Simulation summary

Within DFT-r2SCAN, RbLiI2 (Pna21) is found to have a r2SCAN electronic dielectric constant of 2.83.

Within DFT-r2SCAN, GeF3 (R-3) is found to have a r2SCAN electronic dielectric constant of 2.62.